GeLaNV (P4/nmm, #129) was studied in PBEsol+DMFT, where its Sommerfeld constant equals 5.932 mJ/(mol K²).
C2Cr3HfN2 (P-1, #2) was studied in PBEsol+DMFT, where its Sommerfeld constant equals 12.136 mJ/(mol K²).
Within PBEsol+DMFT, C2CuN2Se2 (C2/m, #12) (at 0.5 GPa) is found to have a Sommerfeld constant of 7.119 mJ/(mol K²).
ErCr2Ga2 (I4/mmm) was studied in PBEsol+DMFT, where its Sommerfeld constant equals 14.220 mJ/(mol K²).
Within PBEsol+DMFT, Co3Ga (I4/mmm, #139) is found to have a Sommerfeld constant of 88.84 mJ/(mol K²).
Within PBEsol+DMFT, Ni3P2 (P-4m2, #115) (+1% uniaxial strain along [100]) is found to have a Sommerfeld constant of 9.530 mJ/(mol K²).
Within PBEsol+DMFT, Co2Y3Zn (P4/mmm, #123) is found to have a Sommerfeld constant of 23.394 mJ/(mol K²).
Within PBEsol+DMFT, CInTaTi (P-6m2, #187) is found to have a Sommerfeld constant of 3.516 mJ/(mol K²).
Within PBEsol+DMFT, FeP2Ru (P21/m, #11) (+1% biaxial strain in the (001) plane, other dimensions held) is found to have a Sommerfeld constant of 9.032 mJ/(mol K²).
HfLi2Ti (P4mm, #99) (on the lattice of HfTiAg2) was studied in PBEsol+DMFT, where its Sommerfeld constant equals 8.932 mJ/(mol K²).
Within PBEsol+DMFT, HfS3TeV (P3m1, #156) (-3% biaxial strain in the (0001) plane) is found to have a Sommerfeld constant of 24.318 mJ/(mol K²).
Within PBEsol+DMFT, Co4Ga3Ge (P4/mmm, #123) is found to have a Sommerfeld constant of 32.296 mJ/(mol K²).